DFT results

Calculations on BeLiVO4 [I-4] with PBEsol yield a lowest optical phonon frequency at Γ (imaginary shown as negative) of 216.5 cm⁻¹, an average electronic part of the relative permittivity of 3.546, a mean long-wavelength refractive index of 1.883 and a Δn (n_e − n_o) of -0.017.

With r²SCAN+U, we obtain for CuMg2WO6 [P21/c] a ⟨μ_spin(Cu)⟩ including induced moments of 1 Bohr magnetons.

Calculations on NiPt [Cm] with r2SCAN yield an abs(m_spin) on Pt (SOC) of 0.30 Bohr magnetons and a net spin moment μ_S from a spin-orbit calculation of 1.16 μB per formula unit.

Calculations on Fr2TlGdF6 [Fm-3m] with HSE06 yield a calculated direct gap E_g^dir of 6.11 eV and a calculated E_gap with SO coupling of 5.61 eV.

Calculations on K2InI3 [Immm] with r²SCAN+rVV10 yield an electron mass parallel to the b-axis of 0.17 m0, an electron effective mass along the a axis of 2.1 m0 and an electron effective mass along the c axis of 3.1 m0.

Calculations on RbHg2GaTe4 [I222] with rSCAN yield a m_e* of 0.22 m0.

Calculations on Sc3CoPt2 [P4/mmm] (ε_biax = +1.5% in the (001) plane) with PBEsol yield a cell length a of 3.271 Å, a c-axis length of 9.351 Å, a mass per unit volume of 9.691 g cm⁻³, a mean NN distance of 2.776 Å, a shortest Sc nearest-neighbour distance of 2.745 Å and a longest Sc bond length in the first coordination shell of 3.271 Å.

With r2SCAN, we obtain for TaMnIrPt [Pmmm] an average atomic basin volume of tantalum from Bader analysis of 12.5 Å3, an average atomic basin volume of manganese from Bader analysis of 10.4 Å3, an average atomic basin volume of iridium from Bader analysis of 18.4 Å3 and an average atomic basin volume of platinum from Bader analysis of 18.4 Å3.

With r2SCAN, we obtain for PrMn2Si2 [I4/mmm] a Pr 5d partial density of states at the Fermi level per eV per Pr atom of 0.53, a Mn 3d partial density of states at the Fermi level per eV per Mn atom of 0.84 and a Si 3p partial density of states at the Fermi level per eV per Si atom of 0.24.

Calculations on Cs2AgNp3S8 [P1] with r²SCAN+rVV10 shifted to the HSE06 gap yield a calculated absorption threshold measured from the band-gap energy of 0.05 eV, a direct absorption onset at α = 10 μm⁻¹ of 1.22 eV, a linear absorption coefficient (direct transitions, 589 nm) of 11 per μm and a theoretical maximum power conversion efficiency of a 0.5 μm thick solar cell from direct absorption of 27.3 %.

Calculations on C6H6AgNO2 [P21/c] with HSE06 yield a calculated E_gap of 4.42 eV.

Calculations on Rb2CdNiF6 [Fm-3m] with HSE06 yield a calculated E_gap of 5.46 eV.